Task: estimate the r2SCAN result for Hf3NbPd2 (P4/mmm).
Answer: DOS at EF with SOC 0.99 per eV per atom

Task: estimate the HSE06 result for the (C_Al–F_O) defect complex in corundum (Al2O3) (remark: C_Al–F_O(-4) can rearrange into a lower defect; C_Al–F_O(-4) has rearranged away from the named sites; C_Al–F_O(-4) may not be converged; C_Al–F_O can rearrange into a lower defect; the host may rearrange around C_Al(-3)).
Answer: E_bind for n-type limit, EF = Ec (isolated defects minus complex) 5.60 eV

Task: estimate the PBEsol+DMFT result for Y6FeSb2 (P-62m).
Answer: maximum dynamically screened moment of a d shell in the paramagnetic state 0.467 Bohr magnetons and highest instantaneous on-site magnetic moment of the d electrons 1.924 Bohr magnetons

Task: estimate the r2SCAN result for YPd2Zn5 (Immm).
Answer: resistivity–mean free path product along the worst axis 16.4 ×10⁻¹⁶ Ω m²

Q: What does r2SCAN give for double perovskite Sr2InSbO6?
A: The elastic constant C44 is 86.7 GPa, the elastic constant C55 is 79.6 GPa, the elastic constant C66 is 71.8 GPa, the elastic constant C15 is -2.0 GPa, the elastic constant C25 is 2.4 GPa and the elastic constant C35 is -2.2 GPa.

Task: estimate the r2SCAN result for NbP2S8 (P-4n2) (remark: signs depend on the cell's orientation).
Answer: ionic Pockels coefficient r51 -1.27 pm/V and ionic Pockels coefficient r13 -0.77 pm/V

Task: estimate the HSE06+BSE result for C4H4O2 (P2_1).
Answer: binding energy of the lowest zero-momentum exciton 2.977 eV and E_opt (first bright exciton) 3.479 eV

Q: What does LAK give for SrNiPdSi (P-6m2)?
A: The calculated energy gap is 0.00 eV.

Q: What does r2SCAN+U+rVV10 give for Rb2InTiBr6 (P21/c)?
A: The Bader volume averaged over Rb sites is 29.0 Å^3, the Bader volume averaged over In sites is 28.9 Å^3, the Bader volume averaged over Ti sites is 10.5 Å^3 and the Bader volume averaged over Br sites is 40.0 Å^3.

Q: What does r2SCAN+rVV10 shifted to the HSE06 gap give for C4H7N3O3 (P2_1/c)?
A: The static index of refraction (electronic only) is 1.67, the ion-clamped dielectric constant is 2.78, the refractive index n (λ = 589 nm) is 1.69, the birefringence in the long-wavelength limit is 0.316, the birefringence at 589 nm is 0.338 and the Abbe number is 40.

Task: estimate the HSE06 result for CH3O3PSn (P2_1/c).
Answer: calculated Eg (monolayer) 4.94 eV

Task: estimate the r2SCAN result for LaIrPdSb2 (P4/nmm).
Answer: imaginary dielectric function ε2 (interband only) at 3 eV 12 and imaginary dielectric function ε2 (interband only) at 5 eV 6.7

Task: estimate the r2SCAN result for K2NiF4-type K2MgF4.
Answer: elastic constant C11 107 GPa, elastic constant C12 27.7 GPa, elastic constant C13 28.6 GPa, elastic constant C33 98.2 GPa, elastic constant C44 18.9 GPa and elastic constant C66 36.2 GPa

Q: What does r2SCAN with HSE06 band edges give for Si_N in MgB9N (R-3m) (in the growth that favours it most) (remark: further charges may be stable)?
A: The defect formation energy ΔHD,q (q = +1, EF = EV) is 2.99 eV, the defect formation energy ΔHD,q (q = 0, EF = EV) is 4.04 eV and the defect formation energy ΔHD,q (q = -1, EF = EV) is 6.17 eV.

Q: What does r2SCAN give for Pt5Sb2 (C2/c)?
A: The Pt 5d electron count per atom (filled states) is 9.0, the occupied Pt 5d band center relative to the Fermi level is -3.39 eV, the Sb 5s electron count per atom (filled states) is 1.6, the occupied Sb 5s band center relative to the Fermi level is -10.19 eV, the Sb 5p electron count per atom (filled states) is 3.1 and the occupied Sb 5p band center relative to the Fermi level is -4.58 eV.

Task: estimate the r2SCAN+rVV10 result for Ba4Ga4SnSe12 (P-42_1c).
Answer: rms thermal displacement of Se atoms parallel to c at 298 K 0.109 angstrom and rms vibrational amplitude of selenium in a direction perpendicular to c at 298 K 0.124 angstrom

Task: estimate the r2SCAN+rVV10 with HSE06 band edges result for P3121 Te(10-10) on R-3m RbTbS2(10-14) (remark: 4f levels left out).
Answer: barrier height for holes going from Te to RbTbS2 1.14 eV and barrier height for electrons going from RbTbS2 to Te -1.57 eV

Task: estimate the r2SCAN result for VWCr (Cmcm).
Answer: incompressibility 263 GPa

Task: estimate the r2SCAN+SOC result for CoCr2Te4 (C2/m).
Answer: net spin magnetization 0.54 T

Q: What does r2SCAN give for LuGa(BO3)2 (R-3)?
A: The atomic volume is 9.8 Å3/atom.

Q: What does r2SCAN give for Ta4FeSi (P4/mcc)?
A: The Ta 5d electron count per atom (filled states) is 4.0, the occupied Ta 5d band center relative to the Fermi level is -2.27 eV, the Fe 3d electron count per atom (filled states) is 6.7, the occupied Fe 3d band center relative to the Fermi level is -2.50 eV, the Si 3p electron count per atom (filled states) is 3.0 and the occupied Si 3p band center relative to the Fermi level is -4.27 eV.

Task: estimate the r2SCAN result for Ag2AsS2 (C2/m).
Answer: F_vib(50 K) 27 meV atom⁻¹, F_vib(100 K) 20 meV atom⁻¹, F_vib(200 K) -6 meV atom⁻¹, F_vib(298 K) -43 meV atom⁻¹, F_vib(600 K) -200 meV atom⁻¹ and F_vib(1000 K) -466 meV atom⁻¹

Task: estimate the r2SCAN result for Mg3Rh4Ga (P4/mmm).
Answer: resistivity–mean free path product along the worst axis 9.85 ×10⁻¹⁶ Ω m²

Q: What does r2SCAN+rVV10 give for La2YSb3 (Immm)?
A: The elastic constant C11 is 105 GPa, the elastic constant C12 is 16.8 GPa, the elastic constant C13 is 58.1 GPa, the elastic constant C22 is 144 GPa, the elastic constant C23 is 17.0 GPa and the elastic constant C33 is 104 GPa.

Q: What does r2SCAN give for Na2SeO4 (Fddd)?
A: The Vzz at the Na nucleus is -1.32 ×10²¹ V/m², the Na quadrupolar asymmetry parameter ηQ is 0.57, the Na quadrupolar coupling magnitude is 3.32 MHz, the Na NQR frequency ν_NQR (highest line) is 1.75 MHz, the Vzz at the Se nucleus is 1.01 ×10²¹ V/m² and the Se quadrupolar asymmetry parameter ηQ is 0.40.

Task: estimate the HSE06 result for C38H24Co2N6O10 (P-1).
Answer: calculated Eg (direct) 3.35 eV

Q: What does HSE06 give for Sn on Hf's site next to interstitial Cu in monoclinic HfO2 (P21/c) (remark: some electrons of Sn_Hf–Cu_i(-3) may be the host's own; the host may rearrange around Sn_Hf–Cu_i(-3))?
A: The total spin moment for q = -3 is 0 Bohr magnetons.

Q: What does HSE06 give for Na2PdF4(11-1) surface (P2_1/c) (outermost layer F, subsurface F and F, from the bulk band edges)?
A: The CBM depth below vacuum is 3.32 eV.

Task: estimate the r2SCAN+SOC result for CsTlI2 (R3m) (remark: doubtful).
Answer: hole effective mass (harmonic mean over directions) 1.627 m₀

Q: What does G0W0@HSE06 give for Cs2ZnGe3S8 (P2_1/c) (on the r2SCAN+rVV10 structure) (remark: it relaxed far from the starting structure)?
A: The calculated energy gap is 4.17 eV.
In experiments on Cs2ZnGe3S8 (phase not stated), the band gap is 3.32 eV.

Q: What does r2SCAN give for Sc2Zr4Ge3C3 (C2/c)?
A: The Vzz at the Sc nucleus is 1.98 ×10²¹ V/m², the Sc quadrupolar asymmetry parameter ηQ is 0.18, the Sc quadrupolar coupling magnitude is 10.6 MHz and the Sc NQR frequency ν_NQR (highest line) is 2.25 MHz.

Q: What does r2SCAN give for Ca2RuH6 (Fm-3m)?
A: The energy above the ground-state hull is 0.0 meV atom⁻¹, the cohesive energy is 3.43 eV atom⁻¹ and the D_calc is 3.35 g/cm^3.
Measurements on it find a density of 3.32 g/cm³ (fluorite-type metal lattice).